HSE06 with spin–orbit coupling run on Ca₆Se₅S in C2/m, mobile holes (h⁺) finished: thermoelectric power at 900 K and a carrier density of 1e+18 cm⁻³ = 636 μV/K, thermoelectric power at 900 K and a carrier density of 1e+19 cm⁻³ = 438 μV/K, thermoelectric power at 900 K and a carrier density of 1e+20 cm⁻³ = 247 μV/K, thermoelectric power at 900 K and a carrier density of 1e+21 cm⁻³ = 102 μV/K
HSE06 with spin–orbit coupling run on rhombohedral bismuth(III) selenide in R3̄m, n-type carriers finished: thermoelectric power at 900 K and a carrier density of 1e+19 cm⁻³ = -129 μV/K, thermoelectric power at 900 K and a carrier density of 1e+20 cm⁻³ = -107 μV/K
r²SCAN with spin–orbit coupling run on SrGeO₃ (strontium germanate) in P1̄, mobile holes (h⁺) (remark: The holes are so heavy that they may hop rather than move in bands, which the calculation assumes) finished: thermoelectric power at 900 K and a carrier density of 1e+18 cm⁻³ = 800 μV/K, thermoelectric power at 900 K and a carrier density of 1e+19 cm⁻³ = 602 μV/K, thermoelectric power at 900 K and a carrier density of 1e+20 cm⁻³ = 403 μV/K, thermoelectric power at 900 K and a carrier density of 1e+21 cm⁻³ = 204 μV/K
HSE06 with spin–orbit coupling run on Ca3SnF2 in Cmcm, electrons finished: thermoelectric power at 900 K and a carrier density of 1e+18 cm⁻³ = -699 μV/K, thermoelectric power at 900 K and a carrier density of 1e+19 cm⁻³ = -502 μV/K, thermoelectric power at 900 K and a carrier density of 1e+20 cm⁻³ = -308 μV/K, thermoelectric power at 900 K and a carrier density of 1e+21 cm⁻³ = -140 μV/K
HSE06 with spin–orbit coupling run on NaIO₃ (sodium iodate) in Pnma, n-type carriers finished: thermoelectric power at 900 K and a carrier density of 1e+18 cm⁻³ = -742 μV/K, thermoelectric power at 900 K and a carrier density of 1e+19 cm⁻³ = -544 μV/K, thermoelectric power at 900 K and a carrier density of 1e+20 cm⁻³ = -347 μV/K, thermoelectric power at 900 K and a carrier density of 1e+21 cm⁻³ = -159 μV/K
HSE06 with spin–orbit coupling run on yttrium zinc sulfide Y₂ZnS₄ in Pnma, n-type carriers finished: thermoelectric power at 900 K and a carrier density of 1e+18 cm⁻³ = -704 μV/K, thermoelectric power at 900 K and a carrier density of 1e+19 cm⁻³ = -506 μV/K, thermoelectric power at 900 K and a carrier density of 1e+20 cm⁻³ = -310 μV/K, thermoelectric power at 900 K and a carrier density of 1e+21 cm⁻³ = -129 μV/K
HSE06 with spin–orbit coupling run on ordered Ga₀.₅Al₀.₅Sb in I4̄2d, n-type carriers finished: thermoelectric power at 900 K and a carrier density of 1e+18 cm⁻³ = -661 μV/K, thermoelectric power at 900 K and a carrier density of 1e+19 cm⁻³ = -465 μV/K, thermoelectric power at 900 K and a carrier density of 1e+20 cm⁻³ = -276 μV/K, thermoelectric power at 900 K and a carrier density of 1e+21 cm⁻³ = -121 μV/K
r²SCAN with spin–orbit coupling run on Pb5Zr4TiO15 in Cm, holes finished: thermoelectric power at 900 K and a carrier density of 1e+18 cm⁻³ = 716 μV/K, thermoelectric power at 900 K and a carrier density of 1e+19 cm⁻³ = 518 μV/K, thermoelectric power at 900 K and a carrier density of 1e+20 cm⁻³ = 324 μV/K, thermoelectric power at 900 K and a carrier density of 1e+21 cm⁻³ = 150 μV/K
HSE06 with spin–orbit coupling run on Na₃In(PO₄)₂ in C2/m, mobile holes (h⁺) finished: thermoelectric power at 900 K and a carrier density of 1e+18 cm⁻³ = 760 μV/K, thermoelectric power at 900 K and a carrier density of 1e+19 cm⁻³ = 561 μV/K, thermoelectric power at 900 K and a carrier density of 1e+20 cm⁻³ = 364 μV/K, thermoelectric power at 900 K and a carrier density of 1e+21 cm⁻³ = 176 μV/K
HSE06 with spin–orbit coupling run on MgB₄ (magnesium tetraboride) in Pnma, n-type carriers finished: thermoelectric power at 900 K and a carrier density of 1e+18 cm⁻³ = -130 μV/K, thermoelectric power at 900 K and a carrier density of 1e+19 cm⁻³ = -465 μV/K, thermoelectric power at 900 K and a carrier density of 1e+20 cm⁻³ = -300 μV/K, thermoelectric power at 900 K and a carrier density of 1e+21 cm⁻³ = -116 μV/K
HSE06 with spin–orbit coupling run on Cs₂CeCl₆ (cesium hexachlorocerate(IV)) in P3̄m1, mobile holes (h⁺) finished: thermoelectric power at 900 K and a carrier density of 1e+18 cm⁻³ = 851 μV/K, thermoelectric power at 900 K and a carrier density of 1e+19 cm⁻³ = 652 μV/K, thermoelectric power at 900 K and a carrier density of 1e+20 cm⁻³ = 454 μV/K, thermoelectric power at 900 K and a carrier density of 1e+21 cm⁻³ = 257 μV/K
HSE06 with spin–orbit coupling run on Ti(SeO₃)₂ in P2₁/c, mobile holes (h⁺) finished: thermoelectric power at 900 K and a carrier density of 1e+18 cm⁻³ = 855 μV/K, thermoelectric power at 900 K and a carrier density of 1e+19 cm⁻³ = 657 μV/K, thermoelectric power at 900 K and a carrier density of 1e+20 cm⁻³ = 458 μV/K, thermoelectric power at 900 K and a carrier density of 1e+21 cm⁻³ = 260 μV/K